Computed values

BaLaAgSe₂S (space group Cmcm), N replacing S
functional: DD-RSH-CAM
ε(0/-1) − Ev: 0.80 eV
Ec − ε(0/-1): 1.81 eV

PtP2S6 (space group C2), Br on S's site, site 4c at 0.24 -0.0 0.76
functional: DD-RSH-CAM
ε(+1/0) − Ev: 0.85 eV
Ec − ε(+1/0): 1.24 eV
ε(0/-1) − Ev: 1.82 eV
Ec − ε(0/-1): 0.27 eV